First-principles data

Ta30N49 (space group Cm)
functional: r²SCAN
magnetic moment: 0.00 μB per formula unit

Ni7 Pt1 (space group Cmmm)
functional: r²SCAN
remark: another spin order may be lower
magnetic moment: 5.49 μB per formula unit

Co1 Cu3 Ni2 (space group Cm)
functional: GGA-PBEsol
remark: another spin order may be lower
magnetic moment: 2.32 μB per formula unit

Ag2 Ga1 In1 Se4 (space group I-4)
functional: r²SCAN
magnetic moment: 0.00 μB per formula unit

Ca1 Cr1 Fe1 O4 (space group Pnma)
functional: r2SCAN+U
magnetic moment: 2.00 μB per formula unit

Fe4Se3Te (space group Pmm2)
functional: GGA-PBEsol
remark: doubtful; another spin order may be lower
magnetic moment: 6.78 μB per formula unit

As3 Sc1 Se6 (space group P21/m)
functional: r2SCAN+rVV10
magnetic moment: 0.00 μB per formula unit

Cd1 I6 Zn2 (space group Pc)
functional: r2SCAN+rVV10
magnetic moment: 0.00 μB per formula unit

F2 Mn1 O2 Sr2 (space group I4/mmm)
functional: GGA-PBEsol
remark: not the ground state; doubtful: the run may have ended in a false, metastable or unconverged electronic or spin state
magnetic moment: 3.30 μB per formula unit

Fe1 Ge1 K2 Te4 (space group I-42m)
functional: M06-SX
magnetic moment: 4.0 μB per formula unit

B2 Nb1 Ni2 W1 (space group P21/m)
functional: GGA-PBE
magnetic moment: 0.00 μB per formula unit

LaThSi3 (space group Cmcm)
functional: r²SCAN
magnetic moment: 0.00 μB per formula unit

F6 Li4 Zn1 (space group C2/m)
functional: r²SCAN
magnetic moment: 0.00 μB per formula unit

rubidium calcium tribromide (RbCaBr3) (space group Pnma)
functional: r²SCAN
magnetic moment: 0.00 μB per formula unit

MgFe(CN)4 (space group Cmmm)
functional: r²SCAN
magnetic moment: 0.00 μB per formula unit

KPSe2S (space group Immm)
functional: r2SCAN+rVV10
magnetic moment: 0.00 μB per formula unit

Na2 Rh1 (space group Fm-3m)
functional: TASK
remark: another spin order may be lower
magnetic moment: 1.00 μB per formula unit

Li2 N2 Ti1 (space group P-3m1)
functional: r²SCAN
magnetic moment: 0.00 μB per formula unit

C1 I2 Lu2 (space group P-4m2)
functional: r2SCAN+rVV10
magnetic moment: 0.00 μB per formula unit

SrNi2AlSi (space group P4/nmm)
functional: r²SCAN
magnetic moment: 0.00 μB per formula unit

NaFePb2O6 (space group R3)
functional: PBEsol+SOC
remark: another spin order may be lower
magnetic moment: 2.64 μB per formula unit

Cl1 Cu1 F5 Li1 Sr1 (space group P1)
functional: TM
remark: another spin order may be lower
magnetic moment: 2.00 μB per formula unit

Tb2Te2Se (space group Pnma)
functional: r2SCAN+rVV10
remark: 4f moments left out
magnetic moment: 0.00 μB per formula unit

Ba2 Ge4 Ni5 (space group C2/m)
functional: r2SCAN+rVV10
magnetic moment: 0.00 μB per formula unit

As1 Cl1 V1 (space group Amm2)
functional: LDA
magnetic moment: 0.00 μB per formula unit

Se4 Tl1 Zr2 (space group Cmcm)
functional: r2SCAN+rVV10
magnetic moment: 0.00 μB per formula unit

Na1 Nb1 O2 (space group P63/mmc)
functional: r2SCAN+rVV10
magnetic moment: 0.00 μB per formula unit

Co2 Mn1 Sn1 (space group Fm-3m)
functional: PBEsol+SOC
magnetic moment: 5.01 μB per formula unit

Cr3 Si4 (space group I4/mmm)
functional: GGA-PBEsol
magnetic moment: 0.00 μB per formula unit

PdTa2O7 (space group C2/c)
functional: r²SCAN
magnetic moment: 0.00 μB per formula unit

Co4 Fe1 Pd4 (space group C2/m)
functional: HSE
remark: another spin order may be lower
magnetic moment: 12.85 μB per formula unit

CdI2-type titanium(II) chloride
functional: HSEsol
remark: in its own antiferromagnetic order
magnetic moment: 0.00 μB per formula unit